Computed values

In3GaTe10 [Cm] by PET-OMAD-S+D3(BJ) (machine-learned potential) -> unit cell volume 842.9 Å³, number of formula units Z 2
RbKO [Pnma, #62] by r²SCAN -> unit cell volume (Z = 4) 254.9 Å³, volume per atom 21.24 Å³
GaAlPAs [R3m, #160] by LDA -> unit cell volume (hexagonal axes, 12 atoms) 252.7 Å³
MoP2O7 [C2, #5] by r2SCAN+U -> unit cell volume (20 atoms) 241.6 Å³
VPd2Cu [P4/mmm, #123] by SevenNet-l3i5 (machine-learned potential) -> unit cell volume (Z = 1) 56.00 Å³, volume per atom 14.00 Å³
LaRhAuGa2 [P4/nmm, #129] by r2SCAN+rVV10 -> unit cell volume 196.8 Å³, number of formula units Z 2
KMn4Sb3 [P4/mmm, #123] by r²SCAN -> unit cell volume 214.0 Å³, number of formula units Z 1
VAl5 [P6322, #182] by SCAN+rVV10 -> unit cell volume (Z = 2) 179.2 Å³
Pd3PtTe6 [R3m, #160] by MACE-MPA-0 (machine-learned potential) -> unit cell volume (hexagonal axes) 743.8 Å³, number of atoms in the cell 30
BaFeRhP2 [I-4m2, #119] by MS1 -> unit cell volume 188.7 Å³, number of formula units Z 2
RaSi4O9 [P-6c2, #188] by r²SCAN -> unit cell volume 350.3 Å³, number of formula units Z 2
La3AgSnS7 [P63, #173] by r²SCAN -> unit cell volume (24 atoms) 574.6 Å³
In2O3 [P63/mmc, #194] by PBEsol -> unit cell volume 134.6 Å³, number of atoms in the cell 10, volume per atom 13.46 Å³
IrNiGe2 [P21/m] by PBEsol -> unit cell volume 115.9 Å³, number of atoms in the cell 8, volume per atom 14.48 Å³
RuCuZnSn [F-43m] by PBEsol -> unit cell volume 234.7 Å³, number of formula units Z 4
BaHg2P2 [I4/mmm] by PW91 -> unit cell volume 243.2 Å³, number of atoms in the cell 10